Computed values

RbInH$_2$ in I4$_1$/amd; r²SCAN; unit cell volume (Z = 8): 741.4 Å³